orthorhombic ThGeSe [Imm2]; r²SCAN+rVV10; total magnetic moment: 0.00 μB/formula unit
Ag(VO)2(PO4)2 [P21/c]; r²SCAN+U (remark: the magnetic order is undecided); total magnetization per formula unit: 1.00 μ_B
trigonal NiBr2 [P-3m1]; LDA (remark: another spin order may be lower); total spin moment per formula unit: 1.99 μB
hexagonal MnTe [P63/mmc]; WC; net moment: 0.00 μB/formula unit
hexagonal CoPd5 [P-6m2]; PBEsol (remark: another spin order may be lower); net moment per formula unit: 3.66 μB
tetragonal BaGd2PdO5 [P4/mbm]; r²SCAN; magnetic moment: 0.00 μB per formula unit
SnWO4 [P213]; r²SCAN; net magnetic moment: 0.00 μB per formula unit
rhombohedral Ge3N4 [R3c]; r²SCAN; total spin moment: 0.00 μB/formula unit